When a V_Mo^{0} center in lanthanum molybdenum oxide La2Mo2O7 (Pnnm) (Mo-rich chemical potentials) is calculated with r2SCAN+U, the formation energy E_f is 2.3 eV. We ran r2SCAN meta-GGA on a neutral Al vacancy in Y10NiAl3 (P63/mmc) (Al-rich) and found that its formation energy E_f is 1.8 eV.